Computed values

Q: What does r2SCAN give for SrPdCuZn [R3m]?
A: The unscreened Drude plasma frequency ħω_p is 5.46 eV, the minimum unscreened plasma energy over polarizations is 3.08 eV, the lowest plasmon energy ħω_pl is 6.87 eV, the −ε_1/ε_2 at 633 nm is 1.3, the absorptance averaged over the solar spectrum in the opaque limit is 32 % and the visible light transmission (VLT) through a 10 nm film is 52 %.

Task: estimate the r2SCAN result for YAg5 [C2/m].
Answer: unscreened Drude plasma frequency ħω_p 5.37 eV, minimum unscreened plasma energy over polarizations 4.81 eV, lowest plasmon energy ħω_pl 9.13 eV, −ε_1/ε_2 at 633 nm 0.78, absorptance averaged over the solar spectrum in the opaque limit 33 % and visible light transmission (VLT) through a 10 nm film 43 %

Task: estimate the r2SCAN result for HfTaNiP [P21/m].
Answer: unscreened Drude plasma frequency ħω_p 3.87 eV, minimum unscreened plasma energy over polarizations 2.68 eV, lowest plasmon energy ħω_pl 20.34 eV, absorptance averaged over the solar spectrum in the opaque limit 49 %, visible light transmission (VLT) through a 10 nm film 28 % and spectral width of the hyperbolic regime 0.00 eV

Task: estimate the r2SCAN result for Sc5IrZn4 [P4/mmm].
Answer: unscreened Drude plasma frequency ħω_p 4.53 eV, minimum unscreened plasma energy over polarizations 4.01 eV, lowest plasmon energy ħω_pl 13.33 eV, −ε_1/ε_2 at 633 nm 0.06, absorptance averaged over the solar spectrum in the opaque limit 47 % and visible light transmission (VLT) through a 10 nm film 32 %

Task: estimate the r²SCAN+rVV10 result for PdRhTe6 [R-3].
Answer: unscreened Drude plasma frequency ħω_p 3.98 eV, minimum unscreened plasma energy over polarizations 3.53 eV, lowest plasmon energy ħω_pl 17.72 eV, −ε_1/ε_2 at 633 nm 0.38, absorptance averaged over the solar spectrum in the opaque limit 33 % and visible light transmission (VLT) through a 10 nm film 17 %

Q: What does r2SCAN give for ZrRuSn [P4/nmm]?
A: The unscreened Drude plasma frequency ħω_p is 3.09 eV, the minimum unscreened plasma energy over polarizations is 2.91 eV, the lowest plasmon energy ħω_pl is 16.03 eV, the absorptance averaged over the solar spectrum in the opaque limit is 52 %, the visible light transmission (VLT) through a 10 nm film is 21 % and the spectral width of the hyperbolic regime is 0.00 eV.

Q: What does r2SCAN give for YCu2Al5 [Immm]?
A: The unscreened Drude plasma frequency ħω_p is 4.81 eV, the minimum unscreened plasma energy over polarizations is 4.29 eV, the lowest plasmon energy ħω_pl is 15.18 eV, the absorptance averaged over the solar spectrum in the opaque limit is 36 %, the visible light transmission (VLT) through a 10 nm film is 11 % and the spectral width of the hyperbolic regime is 0.00 eV.

Task: estimate the r2SCAN result for HfCuSi2 [P4/nmm].
Answer: unscreened Drude plasma frequency ħω_p 4.53 eV, minimum unscreened plasma energy over polarizations 3.66 eV, lowest plasmon energy ħω_pl 18.79 eV, absorptance averaged over the solar spectrum in the opaque limit 44 %, visible light transmission (VLT) through a 10 nm film 22 % and spectral width of the hyperbolic regime 0.00 eV

Q: What does r2SCAN give for L21 Co2TiGe?
A: The unscreened Drude plasma frequency ħω_p is 2.95 eV, the absorptance averaged over the solar spectrum in the opaque limit is 52 %, the visible light transmission (VLT) through a 10 nm film is 16 % and the average interband ε₂ between 800 and 2500 nm is 8.4.

Q: What does r2SCAN give for Sc2Pd5Au [Pbam]?
A: The unscreened Drude plasma frequency ħω_p is 4.01 eV, the minimum unscreened plasma energy over polarizations is 3.84 eV, the lowest plasmon energy ħω_pl is 9.46 eV, the absorptance averaged over the solar spectrum in the opaque limit is 45 %, the visible light transmission (VLT) through a 10 nm film is 9 % and the spectral width of the hyperbolic regime is 0.00 eV.

Q: What does r2SCAN give for ZnGa6Al [C2/m]?
A: The unscreened Drude plasma frequency ħω_p is 9.13 eV, the minimum unscreened plasma energy over polarizations is 7.15 eV, the lowest plasmon energy ħω_pl is 13.74 eV, the −ε_1/ε_2 at 633 nm is 1.7, the absorptance averaged over the solar spectrum in the opaque limit is 14 % and the visible light transmission (VLT) through a 10 nm film is 9 %.

Q: What does r2SCAN give for La6Ir2PtAu3 [C2/m]?
A: The unscreened Drude plasma frequency ħω_p is 3.55 eV, the minimum unscreened plasma energy over polarizations is 3.41 eV, the lowest plasmon energy ħω_pl is 2.35 eV, the transparency bandwidth above the plasmon resonance is 0.00 eV, the −ε_1/ε_2 at 633 nm is 1.0 and the absorptance averaged over the solar spectrum in the opaque limit is 43 %.

Task: estimate the r2SCAN result for Sr2Pt2Ga3Sn [Cm].
Answer: unscreened Drude plasma frequency ħω_p 4.19 eV, minimum unscreened plasma energy over polarizations 3.54 eV, lowest plasmon energy ħω_pl 12.93 eV, −ε_1/ε_2 at 633 nm 0.36, absorptance averaged over the solar spectrum in the opaque limit 42 % and visible light transmission (VLT) through a 10 nm film 37 %

Q: What does r2SCAN give for Sc3Ni7B2 [R-3m]?
A: The unscreened Drude plasma frequency ħω_p is 3.31 eV, the minimum unscreened plasma energy over polarizations is 3.04 eV, the lowest plasmon energy ħω_pl is 9.87 eV, the −ε_1/ε_2 at 633 nm is 0.17, the absorptance averaged over the solar spectrum in the opaque limit is 40 % and the visible light transmission (VLT) through a 10 nm film is 24 %.

Task: estimate the r2SCAN result for Ba2CuAu6Ga [R-3m].
Answer: unscreened Drude plasma frequency ħω_p 4.17 eV, minimum unscreened plasma energy over polarizations 3.29 eV, lowest plasmon energy ħω_pl 9.27 eV, −ε_1/ε_2 at 633 nm 0.01, absorptance averaged over the solar spectrum in the opaque limit 42 % and visible light transmission (VLT) through a 10 nm film 29 %

Q: What does r2SCAN give for Ca3RhN3 [Cmcm]?
A: The unscreened Drude plasma frequency ħω_p is 1.24 eV, the minimum unscreened plasma energy over polarizations is 0.38 eV, the lowest plasmon energy ħω_pl is 4.61 eV, the transparency bandwidth above the plasmon resonance is 0.00 eV, the absorptance averaged over the solar spectrum in the opaque limit is 73 % and the visible light transmission (VLT) through a 10 nm film is 61 %.

Task: estimate the r2SCAN result for Ba3AgTl2 [Cmmm].
Answer: unscreened Drude plasma frequency ħω_p 3.65 eV, minimum unscreened plasma energy over polarizations 2.78 eV, lowest plasmon energy ħω_pl 6.13 eV, −ε_1/ε_2 at 633 nm 0.60, absorptance averaged over the solar spectrum in the opaque limit 38 % and visible light transmission (VLT) through a 10 nm film 38 %

Task: estimate the r2SCAN result for LaIr3Ga2 [P6/mmm].
Answer: unscreened Drude plasma frequency ħω_p 5.50 eV, minimum unscreened plasma energy over polarizations 3.49 eV, −ε_1/ε_2 at 633 nm 0.34, absorptance averaged over the solar spectrum in the opaque limit 36 %, visible light transmission (VLT) through a 10 nm film 28 % and average interband ε₂ between 800 and 2500 nm 38

Q: What does r2SCAN give for Sc3FePd2 [P4/mmm]?
A: The unscreened Drude plasma frequency ħω_p is 5.37 eV, the minimum unscreened plasma energy over polarizations is 4.61 eV, the lowest plasmon energy ħω_pl is 11.20 eV, the −ε_1/ε_2 at 633 nm is 0.42, the absorptance averaged over the solar spectrum in the opaque limit is 40 % and the visible light transmission (VLT) through a 10 nm film is 40 %.

Q: What does r2SCAN give for NbMn4Rh [F-43m]?
A: The unscreened Drude plasma frequency ħω_p is 1.85 eV, the lowest plasmon energy ħω_pl is 10.12 eV, the absorptance averaged over the solar spectrum in the opaque limit is 39 %, the visible light transmission (VLT) through a 10 nm film is 16 % and the average interband ε₂ between 800 and 2500 nm is 51.

Task: estimate the r2SCAN result for GdFe4B [P6/mmm].
Answer: unscreened Drude plasma frequency ħω_p 3.23 eV, minimum unscreened plasma energy over polarizations 2.51 eV, lowest plasmon energy ħω_pl 15.90 eV, −ε_1/ε_2 at 633 nm 0.00, absorptance averaged over the solar spectrum in the opaque limit 42 % and visible light transmission (VLT) through a 10 nm film 21 %

Task: estimate the r2SCAN result for La4CoSnBi [Cmcm].
Answer: unscreened Drude plasma frequency ħω_p 2.32 eV, minimum unscreened plasma energy over polarizations 1.60 eV, lowest plasmon energy ħω_pl 10.93 eV, absorptance averaged over the solar spectrum in the opaque limit 53 %, visible light transmission (VLT) through a 10 nm film 29 % and spectral width of the hyperbolic regime 0.00 eV

Task: estimate the r2SCAN result for HgIn2F2 [I4/mmm].
Answer: unscreened Drude plasma frequency ħω_p 2.25 eV, minimum unscreened plasma energy over polarizations 1.70 eV, lowest plasmon energy ħω_pl 0.71 eV, interband transition threshold 1.73 eV, transparency bandwidth above the plasmon resonance 1.01 eV and absorptance averaged over the solar spectrum in the opaque limit 65 %

Q: What does r2SCAN give for La4Ni2Ga5 [P2/m]?
A: The unscreened Drude plasma frequency ħω_p is 2.40 eV, the minimum unscreened plasma energy over polarizations is 2.22 eV, the lowest plasmon energy ħω_pl is 12.53 eV, the −ε_1/ε_2 at 633 nm is 0.06, the absorptance averaged over the solar spectrum in the opaque limit is 41 % and the visible light transmission (VLT) through a 10 nm film is 22 %.

Q: What does r2SCAN give for Er2ReB6 [Pbam]?
A: The unscreened Drude plasma frequency ħω_p is 2.38 eV, the minimum unscreened plasma energy over polarizations is 1.34 eV, the lowest plasmon energy ħω_pl is 19.59 eV, the absorptance averaged over the solar spectrum in the opaque limit is 56 %, the visible light transmission (VLT) through a 10 nm film is 32 % and the spectral width of the hyperbolic regime is 0.00 eV.

Q: What does r2SCAN give for BiTi4N2S [P-6m2]?
A: The unscreened Drude plasma frequency ħω_p is 4.29 eV, the minimum unscreened plasma energy over polarizations is 3.35 eV, the lowest plasmon energy ħω_pl is 17.85 eV, the −ε_1/ε_2 at 633 nm is 0.13, the absorptance averaged over the solar spectrum in the opaque limit is 41 % and the visible light transmission (VLT) through a 10 nm film is 27 %.

Task: estimate the r2SCAN result for CaRhAs2 [I4/mmm].
Answer: unscreened Drude plasma frequency ħω_p 4.79 eV, minimum unscreened plasma energy over polarizations 1.41 eV, lowest plasmon energy ħω_pl 16.34 eV, −ε_1/ε_2 at 633 nm 0.20, absorptance averaged over the solar spectrum in the opaque limit 41 % and visible light transmission (VLT) through a 10 nm film 33 %

Task: estimate the r2SCAN result for Ta2Au [Fmmm].
Answer: unscreened Drude plasma frequency ħω_p 5.82 eV, minimum unscreened plasma energy over polarizations 4.62 eV, lowest plasmon energy ħω_pl 16.32 eV, −ε_1/ε_2 at 633 nm 0.09, absorptance averaged over the solar spectrum in the opaque limit 38 % and visible light transmission (VLT) through a 10 nm film 21 %

Task: estimate the r2SCAN result for Hf4NiIr3 [I4/mmm].
Answer: unscreened Drude plasma frequency ħω_p 4.75 eV, minimum unscreened plasma energy over polarizations 4.33 eV, lowest plasmon energy ħω_pl 15.88 eV, −ε_1/ε_2 at 633 nm 0.21, absorptance averaged over the solar spectrum in the opaque limit 42 % and visible light transmission (VLT) through a 10 nm film 37 %

Task: estimate the r2SCAN result for Hf2TiIn [P4/mmm].
Answer: unscreened Drude plasma frequency ħω_p 2.39 eV, minimum unscreened plasma energy over polarizations 1.99 eV, lowest plasmon energy ħω_pl 15.58 eV, absorptance averaged over the solar spectrum in the opaque limit 47 %, visible light transmission (VLT) through a 10 nm film 27 % and spectral width of the hyperbolic regime 0.00 eV

Q: What does r²SCAN+rVV10 give for SrIrSb2 [Cmcm]?
A: The unscreened Drude plasma frequency ħω_p is 3.55 eV, the minimum unscreened plasma energy over polarizations is 2.50 eV, the lowest plasmon energy ħω_pl is 15.48 eV, the absorptance averaged over the solar spectrum in the opaque limit is 47 %, the visible light transmission (VLT) through a 10 nm film is 34 % and the spectral width of the hyperbolic regime is 0.00 eV.

Task: estimate the r2SCAN result for Zr3Pd2Al7 [R-3m].
Answer: unscreened Drude plasma frequency ħω_p 3.15 eV, minimum unscreened plasma energy over polarizations 2.87 eV, lowest plasmon energy ħω_pl 16.53 eV, absorptance averaged over the solar spectrum in the opaque limit 45 %, visible light transmission (VLT) through a 10 nm film 21 % and spectral width of the hyperbolic regime 0.00 eV